Computed values

Formula; Symmetry; Method; Result
rock-salt barium monotelluride; -; PBE+D3(BJ); "unit cell volume 338.3 Å³; number of formula units Z 4"
YCd2SbO6; R3; PBEsol; unit cell volume (hexagonal axes, 30 atoms) 392.8 Å³
monoclinic Cs₂TlSbCl₆; C2/m; r²SCAN+rVV10; "unit cell volume (Z = 2) 690.8 Å³; volume per atom 34.54 Å³"
tetragonal Na₃VO₄ (trisodium orthovanadate); I-42m; PBEsol; "unit cell volume 236.7 Å³; number of formula units Z 2; volume per atom 14.80 Å³"
tetragonal NbVOF₅; I4mm; r²SCAN+U; "unit cell volume 253.9 Å³; number of atoms in the cell 16"
hexagonal YAlSn; P-6m2; LDA; "unit cell volume 67.83 Å³; number of atoms in the cell 3"
cubic Rh₂AgSn; Fm-3m; r²SCAN; unit cell volume (Z = 4) 253.8 Å³
Zr2AlSiGe; Imm2; HSE06; unit cell volume (Z = 2) 175.5 Å³
orthorhombic Sc₃CP; Cmcm; PET-OMAD-S (machine-learned potential); "unit cell volume 321.7 Å³; number of formula units Z 4; volume per atom 16.08 Å³"
monoclinic Bi₄Se₃; C2/m; PBEsol; "unit cell volume 422.8 Å³; number of formula units Z 2"
rhombohedral Sc₄Ni₂Ru; R-3m; r²SCAN; "unit cell volume (hexagonal axes) 372.5 Å³; number of atoms in the cell 21; volume per atom 17.74 Å³"
rhombohedral ScGaAlInO₆; R3; PBE; "unit cell volume (hexagonal axes, Z = 3) 355.7 Å³; volume per atom 11.86 Å³"